First-principles data

DyCoGa in Pnma was studied in DFT (r2SCAN), where its elastic constant (C11) equals 137 GPa, its elastic constant (C12) equals 41.3 GPa, its elastic constant (C13) equals 52.8 GPa, its elastic constant (C22) equals 178 GPa, its elastic constant (C23) equals 62.2 GPa and its elastic constant (C33) equals 115 GPa.
Within r2SCAN+U, MgVP2O7 in P21/c is found to have an elastic constant (C11) of 233 GPa, an elastic constant (C12) of 101 GPa, an elastic constant (C13) of 75.7 GPa, an elastic constant (C22) of 211 GPa, an elastic constant (C23) of 69.8 GPa and an elastic constant (C33) of 196 GPa.
Within DFT (r2SCAN), orthorhombic Sn2Pd2NbY in Pmn21, no. 31 is found to have an elastic constant (C11) of 193 GPa, an elastic constant (C12) of 75.3 GPa, an elastic constant (C13) of 85.7 GPa, an elastic constant (C22) of 182 GPa, an elastic constant (C23) of 81.4 GPa and an elastic constant (C33) of 179 GPa.
Within r2SCAN+U, trigonal CrSmTeO6 in P-31c, no. 163 is found to have an elastic constant (C11) of 289 GPa, an elastic constant (C12) of 131 GPa, an elastic constant (C13) of 106 GPa, an elastic constant (C33) of 197 GPa, an elastic constant (C44) of 83.5 GPa and an elastic constant (C15) of 27.0 GPa.